At the r2SCAN+rVV10 level, SnGe2As4 (space group P-42m, #111) shows a bulk modulus K of 53 GPa. According to GAM, Ca2SrNAs (space group P4/mmm, #123) has a bulk modulus K of 48 GPa.